Compound  Space group  Functional  Result
TaNbPtCo3  R3m  PBEsol  cell volume (hexagonal axes) 238.9 Å³; number of formula units Z 3; volume per atom 13.27 Å³
Li11Be2N5  R3m  r2SCAN  cell volume (hexagonal axes) 489.8 Å³; number of atoms in the cell 54